PON (space group #88) | DFT-r2SCAN | average sound velocity v_m 3.87 km/s | fastest elastic wave speed in any crystal direction 6.70 km/s | speed of the slowest acoustic mode in its slowest direction 2.55 km/s | polycrystalline acoustic impedance 10.4 MRayl | κ_min (Cahill, 300 K) 0.97 W/m-K
HfSrSi2O7 (space group #5) | r2SCAN shifted to the HSE06 gap | E_onset (direct absorption, α = 1/μm) 7.19 eV | calculated onset–gap separation (E_onset − E_gap) 0.33 eV | E_onset (direct absorption, α = 10/μm) 7.42 eV | absorption coefficient at 589 nm from direct transitions 0.00 per μm | ideal PCE at 0.5 μm absorber thickness (direct transitions only) 0.0 %